First-principles data

We ran r2SCAN, of the electrons alone on Tl2P2S6 [Immm] and found that its Δn is 0.237 and its refractive index is 2.414.
When KLiHfS₃ [Cmcm, #63] is calculated with HSE, the theoretical minimum direct energy gap is 2.64 eV.